Calculated properties

4H-SiC, complex of magnesium replacing silicon and phosphorus replacing silicon (Mg_{Si}–P_{Si}) / r2SCAN / transition level above valence band (+1/0): 0.06 eV / transition level above valence band (0/-1): 0.51 eV
tetragonal CuHg2GaS4 (I-4), copper on the mercury site (Cu_{Hg}), 2b site (0, 0, 0.5) / r²SCAN with HSE06 band edges / transition level above valence band (0/-1): 0.12 eV / transition level below conduction band (0/-1): 0.86 eV
LaCuOS (P4/nmm), O on S's site / HSE06 / transition level above valence band (0/-2): 1.90 eV / transition level below conduction band (0/-2): 0.99 eV
HfZrO4 (Pc), complex of aluminum replacing hafnium and lanthanum replacing hafnium (Al_{Hf}–La_{Hf}), atomically ordered alloy / HSE06 (remark: the host may rearrange around Al_Hf–La_Hf(+1); the host may rearrange around Al_Hf–La_Hf(0)) / transition level above valence band (+1/0): 0.46 eV / transition level below conduction band (+1/0): 5.13 eV
triclinic ZnTaO3F (P-1), vacancy on the oxygen sublattice (V_{O}), Wyckoff site 2i, x = 0.24, y = 0.31, z = 0.5 / HSE06 (remark: further charges may be stable) / transition level above valence band (+2/0): 4.17 eV / transition level below conduction band (+2/0): 1.81 eV / transition level above valence band (0/-1): 4.83 eV / transition level below conduction band (0/-1): 1.15 eV
tetragonal Zn2SnSiAs4 (I-4), carbon replacing arsenic (C_{As}) / DD-RSH-CAM / transition level above valence band (0/-1): 0.02 eV / transition level below conduction band (0/-1): 1.47 eV
Bi3In4S10 (P-1), S vacancy, site 2i at 0.37 0.52 0.9 / DD-RSH-CAM (remark: further charges may be stable) / transition level above valence band (+4/0): 0.78 eV / transition level below conduction band (+4/0): 0.85 eV / transition level above valence band (0/-2): 1.03 eV / transition level below conduction band (0/-2): 0.61 eV
tetragonal NaPrO2 (I4_1/amd), zirconium replacing praseodymium (Zr_{Pr}) / r²SCAN with HSE06 band edges (remark: further charges may be stable; 4f levels left out) / transition level above valence band (+1/0): 4.32 eV / transition level below conduction band (+1/0): 0.42 eV
ZnInAlO4 (Cmcm), In on Zn's site / r²SCAN with HSE06 band edges / transition level above valence band (+1/0): 3.30 eV / transition level below conduction band (+1/0): 0.03 eV
Hf12.5Al25O62.5 glass, copper replacing hafnium (Cu_{Hf}), site-averaged / HSE06 (remark: this method failed its lab check; a learned potential made the glass) / transition level above valence band (0/-1): 1.05 eV / transition level below conduction band (0/-1): 4.68 eV / transition level above valence band (-1/-2): 1.89 eV / transition level below conduction band (-1/-2): 3.84 eV / transition level above valence band (-2/-3): 4.30 eV / transition level below conduction band (-2/-3): 1.43 eV
orthorhombic La2CuGaSe5 (Cmc2_1), zirconium replacing lanthanum (Zr_{La}), Wyckoff position 4a (0, 0.12, 0) / r²SCAN+rVV10 with HSE06 band edges (remark: further charges may be stable) / transition level above valence band (+1/0): 1.27 eV / transition level below conduction band (+1/0): 0.13 eV
tetragonal MgCd4S5 (I-4), cerium replacing cadmium (Ce_{Cd}) / r²SCAN+rVV10 with HSE06 band edges (remark: further charges may be stable) / transition level above valence band (+2/+1): 0.10 eV / transition level below conduction band (+2/+1): 2.48 eV
Ge33.33O66.67 glass, oxygen self-interstitial (O_{i}), site-averaged / r2SCAN (remark: the same calculation in HSE06 failed its lab check; a learned potential made the glass) / transition level above valence band (+1/0): 0.72 eV / transition level above valence band (0/-1): 2.58 eV / transition level above valence band (-1/-2): 2.11 eV / transition level above valence band (0/-2): 2.34 eV
tetragonal MgCd2ZnSe4 (I-4), hydrogen in an interstitial position (H_{i}) / r²SCAN+rVV10 with HSE06 band edges / transition level above valence band (+1/-1): 1.65 eV / transition level below conduction band (+1/-1): 0.58 eV
cubic CaF2 (Fm-3m), fluorine self-interstitial (F_{i}) / HSE06 (remark: the host may rearrange around F_i(+1)) / transition level above valence band (+1/0): 0.77 eV / transition level below conduction band (+1/0): 8.68 eV
cubic Y2O3 (Ia-3), complex of germanium replacing yttrium and hydrogen in an interstitial position (Ge_{Y}–H_{i}) / PBE0 / transition level above valence band (+2/0): 3.61 eV / transition level above valence band (0/-2): 4.51 eV
diamond cubic Si (Fd-3m), Ge on Si's site next to interstitial Co / HSE06 (remark: at or just beyond a band edge in HSE06) / transition level above valence band (+1/0): 1.14 eV / transition level below conduction band (+1/0): 0.01 eV
magnesite (MgCO3) (R-3c), lithium in an interstitial position (Li_{i}) / r²SCAN with HSE06 band edges (remark: further charges may be stable) / transition level above valence band (+1/0): 4.98 eV / transition level below conduction band (+1/0): 2.19 eV
orthorhombic YMoB4 (Pbam), silicon replacing boron (Si_{B}), Wyck. 4h, x/a = 0.21, y/b = 0.81, z/c = 0.5 / HSE06 / transition level above valence band (+1/0): 0.53 eV / transition level below conduction band (+1/0): 0.00 eV
hexagonal RbMgF3, holmium replacing magnesium (Ho_{Mg}), Wyckoff position 2a (0, 0, 0) / DD-RSH-CAM (remark: 4f levels left out) / transition level above valence band (+1/0): 11.39 eV / transition level below conduction band (+1/0): 2.21 eV / transition level above valence band (0/-1): 13.22 eV / transition level below conduction band (0/-1): 0.38 eV
monoclinic Hf2TiS6 (C2/m), vacancy on the sulfur sublattice (V_{S}), Wyckoff site 4i, x = 0.37, y = 0, z = 0.98 / HSE06 (remark: further charges may be stable) / transition level above valence band (+2/+1): 0.69 eV / transition level below conduction band (+2/+1): 0.62 eV
NdSF (P4/nmm), interstitial S / HSE06 (remark: further charges may be stable; 4f levels left out) / transition level above valence band (+2/0): 0.64 eV / transition level below conduction band (+2/0): 1.52 eV
AgZn2GaSe4 (I-42m), Ga on Zn's site / r²SCAN with HSE06 band edges / transition level above valence band (+1/0): 1.82 eV / transition level below conduction band (+1/0): 0.02 eV
Bi3InSn2Se8 (C2/m), Zr on In's site / HSE06 / transition level above valence band (+1/0): 0.65 eV / transition level below conduction band (+1/0): 0.00 eV
monoclinic WO3 (P2_1/c), nickel in an interstitial position (Ni_{i}) / DD-RSH-CAM (remark: further charges may be stable) / transition level above valence band (+3/+2): 1.31 eV / transition level below conduction band (+3/+2): 2.66 eV / transition level above valence band (+2/0): 2.85 eV / transition level below conduction band (+2/0): 1.11 eV
rhombohedral ZnSnF6 (R-3), aluminum replacing tin (Al_{Sn}) / DD-RSH-CAM (remark: further charges may be stable) / transition level above valence band (0/-1): 4.21 eV / transition level below conduction band (0/-1): 6.54 eV
monoclinic Cu2HgSiSe3S (Cm), nitrogen replacing sulfur (N_{S}) / r²SCAN with HSE06 band edges / transition level above valence band (0/-1): 0.05 eV / transition level below conduction band (0/-1): 1.03 eV
Sb4(P2Se6)3 (P21/c), Cl on Se's site, site 4e at 0.16 0.65 0.11 / r²SCAN+rVV10 with HSE06 band edges (remark: further charges may be stable) / transition level above valence band (+1/-1): 1.28 eV / transition level below conduction band (+1/-1): 0.78 eV
SrMgGe (Pnma), Li on Sr's site / HSE06 / transition level above valence band (0/-1): 0.00 eV / transition level below conduction band (0/-1): 0.39 eV
monoclinic InNbO4 (C2/m), magnesium replacing indium (Mg_{In}) / r²SCAN with HSE06 band edges / transition level above valence band (+1/-1): 0.86 eV / transition level below conduction band (+1/-1): 4.20 eV
rhombohedral K2LiAlH6 (R-3m), potassium on the lithium site (K_{Li}) / r²SCAN with HSE06 band edges / transition level above valence band (+2/0): 0.85 eV / transition level below conduction band (+2/0): 2.84 eV
orthorhombic MgGaF5 (C222_1), oxygen replacing fluorine (O_{F}), Wyckoff position 4a (0.66, 0, 0) / HSE06 / transition level above valence band (+1/0): 1.73 eV / transition level below conduction band (+1/0): 6.61 eV / transition level above valence band (0/-1): 4.41 eV / transition level below conduction band (0/-1): 3.93 eV